At the DFT (PBE) level, double perovskite TiCa2SiO6 (+4.5% equibiaxial strain in (001)) shows a hole mass (harmonic mean over directions) of 1.139 m_e. At the DFT (r2SCAN) level, ZrCoBi (F-43m) shows a hole mass (harmonic mean over directions) of 1.165 m_e.